DFT results

When Ba2Rh2Cu4P5 (space group I4/mmm) is calculated with DFT-r2SCAN, the volume of the conventional unit cell (Z = 2) is 473.7 Å³. We ran DFT-PBEsol on CeCuAl (space group P-62m, #189) and found that its volume of the conventional unit cell is 170.6 Å³, its number of atoms in the cell is 9 and its volume per atom is 18.96 Å³.